First-principles data

* WPt8 (space group I4/mmm): DFT-r2SCAN bare plasma frequency ωpl 5.29 eV, rms Fermi velocity ⟨v_F²⟩^(1/2) 4.39 ×10⁵ m/s, resistivity–mean free path product (ρλ) 8.80 ×10⁻¹⁶ Ω m², min. plasma freq. 5.19 eV, maximum Drude plasma frequency 5.49 eV, ρλ product along the best axis 8.12 ×10⁻¹⁶ Ω m²
* LaNi5In7 (space group Imm2): DFT-r2SCAN bare plasma frequency ωpl 2.59 eV, rms Fermi velocity ⟨v_F²⟩^(1/2) 3.04 ×10⁵ m/s, resistivity–mean free path product (ρλ) 25.9 ×10⁻¹⁶ Ω m², min. plasma freq. 2.21 eV, maximum Drude plasma frequency 3.17 eV, ρλ product along the best axis 19.8 ×10⁻¹⁶ Ω m²
* Sc5CS5 (space group C2/m): DFT-r2SCAN bare plasma frequency ωpl 2.86 eV, rms Fermi velocity ⟨v_F²⟩^(1/2) 5.16 ×10⁵ m/s, resistivity–mean free path product (ρλ) 32.0 ×10⁻¹⁶ Ω m², min. plasma freq. 2.53 eV, maximum Drude plasma frequency 3.28 eV, ρλ product along the best axis 25.3 ×10⁻¹⁶ Ω m²
* Sc5Se4S (space group I4/m): DFT-r2SCAN bare plasma frequency ωpl 3.82 eV, rms Fermi velocity ⟨v_F²⟩^(1/2) 5.50 ×10⁵ m/s, resistivity–mean free path product (ρλ) 19.9 ×10⁻¹⁶ Ω m², min. plasma freq. 2.56 eV, maximum Drude plasma frequency 5.54 eV, ρλ product along the best axis 10.6 ×10⁻¹⁶ Ω m²
* La8RuAg2C (space group P-1): DFT-r2SCAN bare plasma frequency ωpl 1.77 eV, rms Fermi velocity ⟨v_F²⟩^(1/2) 2.04 ×10⁵ m/s, resistivity–mean free path product (ρλ) 34.5 ×10⁻¹⁶ Ω m², min. plasma freq. 1.61 eV, maximum Drude plasma frequency 1.92 eV, ρλ product along the best axis 30.1 ×10⁻¹⁶ Ω m²
* MAX-phase niobium germanium carbide: DFT-r2SCAN bare plasma frequency ωpl 4.63 eV, rms Fermi velocity ⟨v_F²⟩^(1/2) 6.03 ×10⁵ m/s, resistivity–mean free path product (ρλ) 14.8 ×10⁻¹⁶ Ω m², min. plasma freq. 4.33 eV, maximum Drude plasma frequency 5.16 eV, ρλ product along the best axis 12.1 ×10⁻¹⁶ Ω m²
* Ti2Cr4Al3C3 (space group C2/c): DFT-r2SCAN bare plasma frequency ωpl 1.83 eV, rms Fermi velocity ⟨v_F²⟩^(1/2) 1.98 ×10⁵ m/s, resistivity–mean free path product (ρλ) 32.7 ×10⁻¹⁶ Ω m², min. plasma freq. 0.99 eV, maximum Drude plasma frequency 2.20 eV, ρλ product along the best axis 23.7 ×10⁻¹⁶ Ω m²
* MgHf4N5 (space group I4/m): DFT-r2SCAN bare plasma frequency ωpl 6.21 eV, rms Fermi velocity ⟨v_F²⟩^(1/2) 9.68 ×10⁵ m/s, resistivity–mean free path product (ρλ) 12.5 ×10⁻¹⁶ Ω m², min. plasma freq. 5.27 eV, maximum Drude plasma frequency 7.76 eV, ρλ product along the best axis 8.15 ×10⁻¹⁶ Ω m²
* Ni3Pt2Cu2 (space group C2/m): DFT-r2SCAN bare plasma frequency ωpl 4.66 eV, rms Fermi velocity ⟨v_F²⟩^(1/2) 3.33 ×10⁵ m/s, resistivity–mean free path product (ρλ) 10.2 ×10⁻¹⁶ Ω m², min. plasma freq. 4.54 eV, maximum Drude plasma frequency 4.88 eV, ρλ product along the best axis 9.34 ×10⁻¹⁶ Ω m²
* Sr3Cu4Sb4 (space group Immm): DFT-r2SCAN bare plasma frequency ωpl 2.30 eV, rms Fermi velocity ⟨v_F²⟩^(1/2) 5.70 ×10⁵ m/s, resistivity–mean free path product (ρλ) 55.9 ×10⁻¹⁶ Ω m², min. plasma freq. 0.70 eV, maximum Drude plasma frequency 3.01 eV, ρλ product along the best axis 35.3 ×10⁻¹⁶ Ω m²
* Ca5Ag3 (space group P63/mcm): DFT-r2SCAN bare plasma frequency ωpl 3.17 eV, rms Fermi velocity ⟨v_F²⟩^(1/2) 4.50 ×10⁵ m/s, resistivity–mean free path product (ρλ) 23.9 ×10⁻¹⁶ Ω m², min. plasma freq. 3.10 eV, maximum Drude plasma frequency 3.32 eV, ρλ product along the best axis 21.2 ×10⁻¹⁶ Ω m²
* Y5Te5S2 (space group C2/m): r²SCAN+rVV10 bare plasma frequency ωpl 1.87 eV, rms Fermi velocity ⟨v_F²⟩^(1/2) 4.98 ×10⁵ m/s, resistivity–mean free path product (ρλ) 72.7 ×10⁻¹⁶ Ω m², min. plasma freq. 1.03 eV, maximum Drude plasma frequency 2.63 eV, ρλ product along the best axis 37.5 ×10⁻¹⁶ Ω m²
* La2AgAl3 (space group P63/mmc): DFT-r2SCAN bare plasma frequency ωpl 3.39 eV, rms Fermi velocity ⟨v_F²⟩^(1/2) 4.41 ×10⁵ m/s, resistivity–mean free path product (ρλ) 20.6 ×10⁻¹⁶ Ω m², min. plasma freq. 3.17 eV, maximum Drude plasma frequency 3.78 eV, ρλ product along the best axis 16.2 ×10⁻¹⁶ Ω m²
* La4GeBiS2 (space group P2/m): r²SCAN+rVV10 bare plasma frequency ωpl 3.05 eV, rms Fermi velocity ⟨v_F²⟩^(1/2) 5.82 ×10⁵ m/s, resistivity–mean free path product (ρλ) 31.0 ×10⁻¹⁶ Ω m², min. plasma freq. 2.90 eV, maximum Drude plasma frequency 3.15 eV, ρλ product along the best axis 29.3 ×10⁻¹⁶ Ω m²
* Pd7P2Te (space group I4/mmm): DFT-r2SCAN bare plasma frequency ωpl 4.31 eV, rms Fermi velocity ⟨v_F²⟩^(1/2) 4.55 ×10⁵ m/s, resistivity–mean free path product (ρλ) 13.6 ×10⁻¹⁶ Ω m², min. plasma freq. 2.29 eV, maximum Drude plasma frequency 5.02 eV, ρλ product along the best axis 10.2 ×10⁻¹⁶ Ω m²
* Y2SnTe (space group R-3m): r²SCAN+rVV10 bare plasma frequency ωpl 2.25 eV, rms Fermi velocity ⟨v_F²⟩^(1/2) 6.09 ×10⁵ m/s, resistivity–mean free path product (ρλ) 60.3 ×10⁻¹⁶ Ω m², min. plasma freq. 2.11 eV, maximum Drude plasma frequency 2.32 eV, ρλ product along the best axis 57.9 ×10⁻¹⁶ Ω m²
* Ca2RhCuSn4 (space group Amm2): DFT-r2SCAN bare plasma frequency ωpl 4.23 eV, rms Fermi velocity ⟨v_F²⟩^(1/2) 6.78 ×10⁵ m/s, resistivity–mean free path product (ρλ) 19.5 ×10⁻¹⁶ Ω m², min. plasma freq. 3.91 eV, maximum Drude plasma frequency 4.52 eV, ρλ product along the best axis 17.8 ×10⁻¹⁶ Ω m²
* Mg5PdIn4 (space group P4/mmm): DFT-r2SCAN bare plasma frequency ωpl 7.73 eV, rms Fermi velocity ⟨v_F²⟩^(1/2) 11.6 ×10⁵ m/s, resistivity–mean free path product (ρλ) 10.3 ×10⁻¹⁶ Ω m², min. plasma freq. 6.43 eV, maximum Drude plasma frequency 8.30 eV, ρλ product along the best axis 9.35 ×10⁻¹⁶ Ω m²
* Mn2O3F (space group Amm2): r²SCAN+U bare plasma frequency ωpl 1.13 eV, rms Fermi velocity ⟨v_F²⟩^(1/2) 2.18 ×10⁵ m/s, resistivity–mean free path product (ρλ) 92.5 ×10⁻¹⁶ Ω m², min. plasma freq. 0.63 eV, maximum Drude plasma frequency 1.53 eV, ρλ product along the best axis 48.0 ×10⁻¹⁶ Ω m²
* Mn2CrVSe6 (space group R3): DFT-r2SCAN bare plasma frequency ωpl 1.22 eV, rms Fermi velocity ⟨v_F²⟩^(1/2) 1.70 ×10⁵ m/s, resistivity–mean free path product (ρλ) 59.3 ×10⁻¹⁶ Ω m², min. plasma freq. 1.22 eV, maximum Drude plasma frequency 1.24 eV, ρλ product along the best axis 58.7 ×10⁻¹⁶ Ω m²
* CaPdGe (space group P-62m): DFT-r2SCAN bare plasma frequency ωpl 4.08 eV, rms Fermi velocity ⟨v_F²⟩^(1/2) 5.58 ×10⁵ m/s, resistivity–mean free path product (ρλ) 18.3 ×10⁻¹⁶ Ω m², min. plasma freq. 3.61 eV, maximum Drude plasma frequency 4.30 eV, ρλ product along the best axis 17.5 ×10⁻¹⁶ Ω m²
* BiCu2O4 (space group Fddd): r²SCAN+U bare plasma frequency ωpl 1.34 eV, rms Fermi velocity ⟨v_F²⟩^(1/2) 1.74 ×10⁵ m/s, resistivity–mean free path product (ρλ) 52.7 ×10⁻¹⁶ Ω m², min. plasma freq. 1.00 eV, maximum Drude plasma frequency 1.68 eV, ρλ product along the best axis 38.5 ×10⁻¹⁶ Ω m²
* Ba2Mg9Al3 (space group C2/c): DFT-r2SCAN bare plasma frequency ωpl 2.30 eV, rms Fermi velocity ⟨v_F²⟩^(1/2) 3.93 ×10⁵ m/s, resistivity–mean free path product (ρλ) 39.8 ×10⁻¹⁶ Ω m², min. plasma freq. 2.16 eV, maximum Drude plasma frequency 2.47 eV, ρλ product along the best axis 35.5 ×10⁻¹⁶ Ω m²
* ScMnCoC2 (space group I-4m2): DFT-r2SCAN bare plasma frequency ωpl 4.09 eV, rms Fermi velocity ⟨v_F²⟩^(1/2) 3.75 ×10⁵ m/s, resistivity–mean free path product (ρλ) 11.5 ×10⁻¹⁶ Ω m², min. plasma freq. 3.94 eV, maximum Drude plasma frequency 4.37 eV, ρλ product along the best axis 10.3 ×10⁻¹⁶ Ω m²